Calculations on TaVB4 in Immm with PBEsol+DMFT yield a γel of 7.092 mJ/(mol K²).